First-principles data

crystal  symmetry  system  theory  remark  result  experimental value
mazorite (barium phosphate)  -  p-type conduction  HSE06 with spin–orbit coupling  -  thermoelectric power at room temperature and a carrier density of 1e+18 cm⁻³ 674 μV/K; thermoelectric power at room temperature and a carrier density of 1e+19 cm⁻³ 477 μV/K; thermoelectric power at room temperature and a carrier density of 1e+20 cm⁻³ 287 μV/K; thermoelectric power at room temperature and a carrier density of 1e+21 cm⁻³ 134 μV/K  -
cubic AgPtPdSb  #216  -  DFT-r2SCAN  -  Pd 4d partial density of states at the Fermi level per eV per Pd atom 0.26; Pt 5d partial density of states at the Fermi level per eV per Pt atom 0.35; Ag 4d partial density of states at the Fermi level per eV per Ag atom 0.059; Sb 5s partial density of states at the Fermi level per eV per Sb atom 0.072; Sb 5p partial density of states at the Fermi level per eV per Sb atom 0.42  -
zinc telluride  -  Al-H pair (Al_Zn–Hᵢ)  DFT-HSE06  -  pairing energy ((Al_Zn–Hᵢ)•• from Al_Zn• + Hᵢ•, isolated defects minus complex) -0.42 eV; pairing energy ((Al_Zn–Hᵢ)× from Al_Zn• + Hᵢ′, isolated defects minus complex) 0.99 eV  -
triclinic SnTi₃Ca₄Si₄O₂₀  #2  -  DFT-r2SCAN  -  highest polar LO phonon frequency 1014 1/cm  -
Ti5Si  Cmmm  at 5 GPa  DFT-r2SCAN  -  average DOS within approximately ±0.2 eV of the Fermi level 0.989 states/eV per atom  -
tetragonal dihafnium silicide  #140  isolated Ga impurity  DFT-r2SCAN  it replaces Si  solution energy E_sol at solute saturation -0.03 eV; solute-induced volume change 3.1 Å³ per solute atom  -
RbKSeS  P3m1  -  PBE0  -  calculated electronic band gap 2.8 eV  -
rhombohedral InCdSbTe  #160  Cd-site Li, optimal growth conditions for forming the defect  r2SCAN+rVV10 with HSE06 band edges  -  E_form (EF at midgap) 0.47 eV  -
monoclinic Pd₄BBi  #15  -  DFT-r2SCAN  -  C46 2.7 GPa  -
tetragonal MnIr(112) on orthorhombic perovskite GdGaO₃(100)  -  -  r2SCAN+rVV10  -  shortest nearest-neighbour distance across the interface 1.84 angstrom; interface dipole -0.34 eV  -
C15 Os₂Pr  -  -  DFT-PBEsol  4f moments left out  magnetization M 0.0 μB/atom  Os2Pr (P63/mmc): saturation moment per atom 0.333 μB (0 K)
Sr2Mn(OH)6  P21/c  -  r2SCAN+U and HSE06  -  highest polar LO phonon frequency 3734 1/cm  -